First-principles data

Q: What does r2SCAN+rVV10 give for LiSnSbSe3 (No. 156)?
A: The net magnetic moment is 0.00 μB per formula unit.

Task: estimate the hybrid DFT (HSE06) result for PbMgO3 (No. 148).
Answer: net magnetic moment 0.00 μB per formula unit

Task: estimate the r2SCAN+U result for KNiSbO4 (No. 8).
Answer: net magnetic moment 0.00 μB per formula unit

Task: estimate the DFT (PBE) result for Y2MgNi2 (No. 65).
Answer: net magnetic moment 0.00 μB per formula unit

Task: estimate the hybrid DFT (HSE06) result for Ni6Au3Zn2Cu (No. 12) (remark: doubtful: the cell isn't fully relaxed; another spin order may be lower).
Answer: net magnetic moment 5.29 μB per formula unit

Q: What does r2SCAN0 give for Hf15TaO32 (No. 1) (remark: the magnetic order is undecided)?
A: The net magnetic moment is 1.00 μB per formula unit.

Task: estimate the DFT (PBEsol) result for ReOs3 (No. 194).
Answer: net magnetic moment 0.00 μB per formula unit

Task: estimate the DFT (PBEsol) result for TiCo7 (No. 225).
Answer: net magnetic moment 8.44 μB per formula unit

Task: estimate the DFT (r2SCAN) result for MnCu2Zn6 (C2/m).
Answer: net magnetic moment 0.00 μB per formula unit

Q: What does HSEsol give for K2MgSiS4 (No. 82)?
A: The net magnetic moment is 0.00 μB per formula unit.

Task: estimate the DFT (r2SCAN) result for LiBaLaMoO6 (No. 146).
Answer: net magnetic moment 0.00 μB per formula unit

Task: estimate the DFT (r2SCAN) result for InGaS2 (No. 160).
Answer: net magnetic moment 0.00 μB per formula unit

Task: estimate the r2SCAN+rVV10 result for Li6Ge2C6Te5 (R-3m).
Answer: net magnetic moment 0.00 μB per formula unit

Q: What does DFT (r2SCAN) give for Hf2ZrIn2N2 (No. 166)?
A: The net magnetic moment is 0.00 μB per formula unit.

Q: What does MS-PBEl give for Ba2SrFeSn2O9 (P3m1) (remark: another spin order may be lower)?
A: The net magnetic moment is 4.00 μB per formula unit.

Task: estimate the r2SCAN+rVV10 result for AgGaP2Se6 (No. 163).
Answer: net magnetic moment 0.00 μB per formula unit

Q: What does WC give for perovskite SrFeO3?
A: The net magnetic moment is 3.46 μB per formula unit.

Task: estimate the HSE03 result for CrPt5 (No. 6).
Answer: net magnetic moment 0.00 μB per formula unit

Q: What does r2SCAN+U give for Fe5O7 (No. 8)?
A: The net magnetic moment is 4.00 μB per formula unit.

Q: What does PBE+U give for InVO2 (No. 227) (remark: another spin order may be lower)?
A: The net magnetic moment is 2.00 μB per formula unit.

Task: estimate the DFT (r2SCAN) result for RuMo2Se4 (No. 1).
Answer: net magnetic moment 0.00 μB per formula unit

Q: What does DFT (r2SCAN) give for Sr2TeS (R-3m)?
A: The net magnetic moment is 0.00 μB per formula unit.

Task: estimate the DFT (r2SCAN) result for CaVO3 (No. 11) (remark: the magnetic order is undecided).
Answer: net magnetic moment 1.0 μB per formula unit

Q: What does DFT (r2SCAN) give for Fe2Ni3 (No. 43)?
A: The net magnetic moment is 8.18 μB per formula unit.